Computed values

[r²SCAN] Co2RhPd (space group P4/mmm, #123): ⟨V_Bader⟩(Co) = 10.7 Å^3, ⟨V_Bader⟩(Rh) = 15.1 Å^3, ⟨V_Bader⟩(Pd) = 15.5 Å^3
[r²SCAN] SmCrS3 (space group Pnma, #62), T = 300 K: single-grain lattice thermal conductivity κ_l (a axis, 100 nm grain) = 1.8 W m-1 K-1, lattice contribution to the thermal conductivity along b within one grain of size 100 nm = 5.2 W m-1 K-1, lattice contribution to the thermal conductivity along c within one grain of size 100 nm = 2.2 W m-1 K-1
[PBEsol] delta-chromium, Mn(Cr) defect (14-fold site), substituted fraction x = 1/32: substitution energy E_sub = -0.03 eV
[r2SCAN+rVV10] InBi (space group P63/m): plasma frequency ω_p = 4.38 eV, root-mean-square Fermi velocity = 6.91 ×10⁵ m/s, product of electrical resistivity ρ and carrier mean free path λ = 18.8 ×10⁻¹⁶ Ω m², minimum plasma energy ħω_p = 4.22 eV, largest principal plasma frequency = 4.67 eV, resistivity scaling figure of merit ρλ for the best axis = 16.2 ×10⁻¹⁶ Ω m²
[HSE06 with spin–orbit coupling] ordered CdTe0.25Se0.75 (space group Pmm2, #25), electron carriers: S (600 K, doping 1e+18 cm⁻³) = -302 μV/K, S (600 K, doping 1e+19 cm⁻³) = -131 μV/K
[r²SCAN] ScCo2NiC (space group P4/mmm): ħω_p (intraband, unscreened) = 3.19 eV, unscreened plasma energy (minimum over polarisation directions) = 3.02 eV, ħω of the lowest plasmon = 15.87 eV, solar absorptance of an opaque sample = 53 %, T_lum (film thickness 10 nm) = 27 %, hyperbolic bandwidth = 0.00 eV
[r²SCAN] YPd5Au2 (space group I4/mmm): reflectance (λ = 450 nm) = 53 %, reflectance (λ = 550 nm) = 55 %, reflectance (λ = 633 nm) = 59 %, reflectance (λ = 650 nm) = 60 %
[r²SCAN] NaLiBeF4 (space group Pnma): ⟨q_Bader⟩(Na) = 0.91 e, ⟨q_Bader⟩(Li) = 0.92 e, ⟨q_Bader⟩(Be) = 1.78 e, ⟨q_Bader⟩(F) = -0.90 e
[HSE06+D3] ScSbSe3 (space group P21/m, #11): average electron effective mass = 0.59 mₑ
[TM] Ni3In2Te2 (space group C2/m, #12), (100) in-plane biaxial strain of +1.5%: theoretical band-gap energy = 0.00 eV
[MACE-MPA-0 (machine-learned potential)] B2CTe (space group I-42d, #122): ΔE_f = 0.51 eV per atom
[HSE06] Ge3Si11 (space group R3m, #160), uniaxial strain ε = +1.6% along [1-100] (remark: without LO-TO splitting): maximum zone-center phonon frequency (no LO-TO splitting) = 510 cm⁻¹
[r2SCAN+rVV10] ZrPtGe (001) (Pnma) on Ti (0001) (P63/mmc): work of separation per unit area = 4.44 J/m^2, minimum distance across the interface d_min = 2.47 Å, Φ(ZrPtGe) − Φ(Ti) = -0.195 eV
[HSE06] Nb6Cr (space group C2/m), +1% uniaxial strain along [100]: lowest ω_opt(Γ) (< 0 if imaginary) = 84.19 cm⁻¹
[PBEsol] ordered BaTe0.25Se0.75 (space group R-3m, #166): lowest ω_opt(Γ) (< 0 if imaginary) = 47.15 cm⁻¹, average ε_∞ = 5.740, polarization-averaged long-wavelength refractive index = 2.396, Δn (n_e − n_o) = -0.009
[r²SCAN] La4FeSn (space group P-1, #2): Fermi-level density of states = 0.72 per eV per atom